Simulation summary

Compound, Symmetry, System, Method, μ_p at 900 K from AMSET [cm²/Vs], Seebeck coefficient calculated with AMSET at 900 K and a hole concentration of 10¹⁹ cm⁻³ [μV K⁻¹], AMSET power factor S²σ at optimal hole doping at 900 K [μW/(cm K²)]
tetragonal MgHgSi2P4, I-4, "temperature: 900, carriers: holes, doping: 19", "AMSET, without screening, in r²SCAN with spin-orbit coupling", 7, 591, 27.6